r2SCAN+rVV10 gives C6H12CuN2O4 (space group P21/c) a total magnetic moment per atom of 0.00 μB/atom.
r2SCAN+D3(BJ) predicts that a two-dimensional crystal of HfTi₂Te₆ (space group P-31m) (4 layers thick) has a cleavage energy E_cl of 0.43 J/m2.
DFT (PBEsol) gives Ba3As2Sb (space group P-62m) a wavenumber of the lowest-lying optical phonon at the Brillouin zone centre (negative if imaginary) of 46.65 cm⁻¹, an average κ_L at 300 K of 1.217 W m⁻¹ K⁻¹, a lattice contribution to the thermal conductivity normal to the c axis at 300 K of 1.316 W m⁻¹ K⁻¹, a κ_L,c(300 K) of 1.020 W m⁻¹ K⁻¹ and an average lattice thermal conductivity of the isotopically pure crystal at 300 K of 1.219 W m⁻¹ K⁻¹.
r2SCAN meta-GGA predicts that titanium orthosilicate (space group I4₁/a) (+4.5% axial strain in the [110] direction) has an E(ε) − E(0) of 16.96 meV atom⁻¹ and a uniaxial normal stress (compression negative) of 13.49 GPa.